rhombohedral Li₄Fe₃MoO₈ in #166 was studied in r²SCAN+U, where its largest site-resolved magnetic moment equals 3.98 μ_B, its μ_0M_s equals 0.93 T and its min(E_non-FM) − EFM equals -93 meV per magnetic atom.
Within r2SCAN, orthorhombic CoVO₃ in #33 (remark: the magnetic order is undecided) is found to have a largest site-resolved magnetic moment of 2.53 μ_B.